Computed values

* Li2Sb (space group P-62c, #190): r2SCAN 450 nm reflectance 40 %, 550 nm reflectance 41 %, 633 nm reflectance 41 %, 650 nm reflectance 41 %
* Ca3In2P4 (space group C2/c, #15): r2SCAN formation energy -0.97 eV per atom
* Hg2CdZnS4 (space group Pmn21): HSE06 calculated minimum direct band gap 1.47 eV
* PtTe2 (space group P-3m1): r²SCAN+D3(BJ) lowest q = 0 optical phonon frequency ν_opt (minus sign if imaginary) 108.3 cm⁻¹
* Pb3HfMn2O9 (space group P-3m1, #164): rSCAN calculated bandgap energy 1.55 eV
* C10H4F3NO2S (space group P21/c), at 4 GPa: r²SCAN+D3(BJ) (remark: doubtful) harmonic mean of the directional hole effective masses 4.122 m_e
* (11-26)-oriented HoMg2Co9 surface (space group R-3m, #166): r2SCAN WF 3.90 eV
* Hf9Pd11 (space group I4/m, #87), at 4 GPa: PBEsol average volume per atom 17.1 Å3/atom
* distrontium diborate (space group P-1, #2): r2SCAN ΔE_hull 12 meV atom⁻¹, cohesive energy of the solid 6.37 eV per atom, ρ_calc 3.64 g/cc
* Y5Pt2Ag (space group I4/mcm, #140): r2SCAN partial DOS of Y 4d states at EF per eV and Y atom 1.06, partial DOS of Pt 5d states at EF per eV and Pt atom 0.14, partial DOS of Ag 4d states at EF per eV and Ag atom 0.049
* SrSnS3 (space group Pnma, #62): HSE06+D3 formation energy -1.35 eV per atom
* Ba2ScAuO4 (space group P4/mmm, #123): r²SCAN0 calculated bandgap energy 3.97 eV